Calculated properties

Compound, Space group, Method, Direct contribution to the absorption coefficient at 589 nm [per μm], Ideal solar cell efficiency for a 0.5 μm thick absorber with direct absorption only [%]
K₄AgNp₃O₁₂, "Im3̄m, cubic", r²SCAN shifted to the HSE06 gap, 0.00, 3.7